Calculated properties

compound; symmetry; functional; atomic volume [Å³ per atom]
Ti₃VO₈; Immm; DFT (r2SCAN); 10
YNb₃O₆; P6₃22; DFT (r2SCAN); 13